Simulation summary

At the DFT (r2SCAN) level, Co2La2P2N (C2/m, no. 12) shows an energy above hull of 154 meV/atom, a cohesive energy of 5.22 eV/atom, a states at Fermi level of 0.70 per eV per atom, an unenhanced Sommerfeld coefficient of 11.48 mJ/(mol K²) and a density of 6.62 g/cm³.
At the DFT (r2SCAN) level, BaRh3Cu2 (P6/mmm) shows an energy above hull of 46 meV/atom, a cohesive energy of 4.41 eV/atom, a states at Fermi level of 0.62 per eV per atom, an unenhanced Sommerfeld coefficient of 8.76 mJ/(mol K²) and a density of 9.14 g/cm³.
At the DFT (r2SCAN) level, MgZr6Bi intermetallic (Amm2, no. 38) shows an energy above hull of 94 meV/atom, a cohesive energy of 4.84 eV/atom, a states at Fermi level of 0.92 per eV per atom, an unenhanced Sommerfeld coefficient of 17.36 mJ/(mol K²), a density of 7.01 g/cm³ and a formation energy with spin-orbit coupling of -0.058 eV/atom.
At the DFT (r2SCAN) level, CrHf3Se6 (chromium hafnium selenide) (R-3, no. 148) shows an energy above hull of 43 meV/atom, a cohesive energy of 5.13 eV/atom, a states at Fermi level of 0.29 per eV per atom, an unenhanced Sommerfeld coefficient of 6.7 mJ/(mol K²), a density of 7.62 g/cm³ and a formation energy with spin-orbit coupling of -1.353 eV/atom.
At the DFT (r2SCAN) level, MgPtGa4 intermetallic (Cmcm, no. 63) shows an energy above hull of 46 meV/atom, a cohesive energy of 3.50 eV/atom, a states at Fermi level of 0.26 per eV per atom, an unenhanced Sommerfeld coefficient of 3.66 mJ/(mol K²), a density of 7.86 g/cm³ and a formation energy with spin-orbit coupling of -0.373 eV/atom.
At the DFT (r2SCAN) level, Cr3C (chromium carbide) (Cmcm, no. 63) shows an energy above hull of 116 meV/atom, a cohesive energy of 4.41 eV/atom, a states at Fermi level of 0.74 per eV per atom, an unenhanced Sommerfeld coefficient of 6.96 mJ/(mol K²) and a density of 6.87 g/cm³.
At the r2SCAN+U level, SrMn7O12 (strontium manganese oxide) (Im-3, no. 204) shows an energy above hull of 0.0 meV/atom, a states at Fermi level of 0.12 per eV per atom, an unenhanced Sommerfeld coefficient of 5.8 mJ/(mol K²) and a density of 5.39 g/cm³.
According to r2SCAN+rVV10, Ba3Pd2P3 (Cmcm) has an energy above hull of 65 meV/atom, a cohesive energy of 4.36 eV/atom, a states at Fermi level of 0.27 per eV per atom, an unenhanced Sommerfeld coefficient of 5.12 mJ/(mol K²) and a density of 5.95 g/cm³.
According to DFT (r2SCAN), La2RhGe3 (Pmm2) has an energy above hull of 48 meV/atom, a cohesive energy of 5.08 eV/atom, a states at Fermi level of 0.39 per eV per atom, an unenhanced Sommerfeld coefficient of 5.58 mJ/(mol K²) and a density of 7.19 g/cm³.
At the DFT (r2SCAN) level, ordered Mg0.25Zn0.75Ag (P4/mmm, no. 123) shows an energy above hull of 12 meV/atom, a cohesive energy of 2.28 eV/atom, a states at Fermi level of 0.24 per eV per atom, an unenhanced Sommerfeld coefficient of 1.14 mJ/(mol K²) and a density of 8.45 g/cm³.
At the r2SCAN+U level, SrCu7F12 (strontium copper fluoride) (Immm, no. 71) shows an energy above hull of 118 meV/atom, a states at Fermi level of 0.36 per eV per atom, an unenhanced Sommerfeld coefficient of 17.2 mJ/(mol K²) and a density of 5.26 g/cm³.
At the DFT (r2SCAN) level, Rh6IrPd intermetallic (C2/m, no. 12) shows an energy above hull of 32 meV/atom, a cohesive energy of 5.46 eV/atom, a states at Fermi level of 1.19 per eV per atom, an unenhanced Sommerfeld coefficient of 22.48 mJ/(mol K²), a density of 13.67 g/cm³ and a formation energy with spin-orbit coupling of 0.015 eV/atom.